{"formula": "AgZn5", "sg": "P-62m", "xc": "DFT (r2SCAN)", "elastic constant (C11) [GPa]": 171, "elastic constant (C12) [GPa]": 56.4, "elastic constant (C13) [GPa]": 68.3, "elastic constant (C33) [GPa]": 183, "elastic constant (C44) [GPa]": 60.2}
{"formula": "SmCoGa4", "sg": "Cmcm", "xc": "DFT (r2SCAN)", "elastic constant (C44) [GPa]": 47.4, "elastic constant (C55) [GPa]": 72.0, "elastic constant (C66) [GPa]": 54.7}